Simulation summary

Sr2Li2CoO2S2 (I4/mmm) | DFT (r2SCAN) | volume of the unit cell: 290.6 Å³ | number of atoms in the cell: 18
Rb₂PbSb₂ (Ibam, No. 72) | DFT (r2SCAN) | volume of the unit cell: 907.4 Å³ | number of formula units Z: 4
LiCu (Pm3̄m, No. 221) | DFT (r2SCAN) | cell volume V: 24.72 Å³ | number of formula units Z: 1
ZrTiZn (P4/mmm, No. 123) | r2SCAN-L | unit cell volume: 109.8 Å³ | number of formula units Z: 2
LaYLiAl (P4mm, No. 99) | DFT (PBEsol) | volume of the conventional unit cell (4 atoms): 101.8 Å³ | volume per atom: 25.46 Å³
Si₃Ge₄ (C2/m, No. 12) | PET-OMat-S (machine-learned potential) | volume of the unit cell: 621.4 Å³ | number of atoms in the cell: 28 | volume per atom: 22.19 Å³
Zn₂MoO₄(TeO₃) (P2₁, No. 4) | PBE+U | conventional cell volume (Z = 2): 332.0 Å³
Sb₄Te₂S (R3̄m, No. 166) | PET-OMat-S+D3(BJ) (machine-learned potential) (remark: doubtful: it relaxed to a cell whose proportions differ from the given one's by over 8%) | unit-cell volume (hexagonal axes, 21 atoms): 613.2 Å³
ZnCdN₁₂ (P1, No. 1) | hybrid DFT (HSE06) | unit cell volume (14 atoms): 224.5 Å³
Sr₂Sn₃O₈ (C2/m, No. 12) | DFT (r2SCAN) | unit-cell volume: 388.5 Å³ | number of formula units Z: 2 | volume per atom: 14.94 Å³
Hg2PdCu3 (P-3m1) | r2SCAN+SOC | unit cell volume: 89.76 Å³ | number of formula units Z: 1
Cr8Ru (I4/mmm) | DFT (PBEsol) | unit cell volume (Z = 2): 205.9 Å³ | volume per atom: 11.44 Å³